DFT results

* SrPtSi3 (space group I4mm): DFT (PBEsol) lowest optical phonon at the zone centre (negative if imaginary) 121.2 cm⁻¹, resistivity from phonons at 300 K (in the basal plane) 18.67 μΩ cm, resistivity from phonons at 300 K (along c) 27.99 μΩ cm, electron-phonon coupling constant λ 0.447, electrons' mean free path at 300 K 8.371 nm
* pyrochlore Ca2Nb2O7, hole carriers: HSE06 + spin-orbit coupling Seebeck coefficient at 300 K (doping 1e+18 per cm³) 691 μV/K, Seebeck coefficient at 300 K (doping 1e+19 per cm³) 493 μV/K, Seebeck coefficient at 300 K (doping 1e+20 per cm³) 299 μV/K, Seebeck coefficient at 300 K (doping 1e+21 per cm³) 129 μV/K
* trigonal Ac1 Fe1 O6 Sb1 (space group P-31c): r2SCAN+U site moments (Fe) 3.40 μB
* cubic S1 Se3 Zn4 (space group P-43m), V_Se, in the growth regime where the defect forms most readily: r2SCAN with HSE06 band edges (remark: further charges may be stable) formation energy with Fermi level at valence band top (charge +2) -0.56 eV, formation energy with Fermi level at valence band top (charge 0) 2.25 eV, formation energy with Fermi level at valence band top (charge -1) 4.61 eV, formation energy with Fermi level at valence band top (charge -2) 6.86 eV
* cubic SrZrO3 (110)/SiO2 (100) (P4_12_12): r2SCAN+rVV10 shortest distance across 1.60 Å, interface dipole -3.08 eV
* BPBr6 (space group Pnma): r2SCAN+rVV10 electron effective mass 2.20 electron masses
* amorphous 46.4HfO2·19Al2O3·34.5ZrO2: r2SCAN+rVV10 (remark: a learned potential made the glass) density 6.63 g/cm³
* orthorhombic As1 Bi1 Sr2 Zn1 (space group Cmc2_1), at T = 600 K: r2SCAN+rVV10 frequency below which heat is carried (50%) 31 cm-1, frequency below which heat is carried (90%) 98 cm-1
* tetragonal Fe1 Ga1 Ru2 (space group P4/mmm): r2SCAN meta-GGA states at the Fermi level per eV per atom of its element (Ru 4d) 1.15, states at the Fermi level per eV per atom of its element (Fe 3d) 0.49, states at the Fermi level per eV per atom of its element (Ga 4s) 0.027, states at the Fermi level per eV per atom of its element (Ga 4p) 0.10
* C2H2N8O3Pb (space group C2/c), holes: HSE06 + spin-orbit coupling highest power factor over relaxation time (300 K) 11 ×10¹⁰ W/(m K² s), highest power factor over relaxation time (600 K) 11 ×10¹⁰ W/(m K² s), highest power factor over relaxation time (900 K) 9.9 ×10¹⁰ W/(m K² s)
* monoclinic C4H7LiO2 (space group P2_1/c): r2SCAN and r2SCAN+rVV10 highest polar longitudinal frequency 3095 cm-1
* Ba2ScFeO6 (space group P4/mmm), spins 120° spiral: rVV10 largest spin moment on one atom 2.397 μB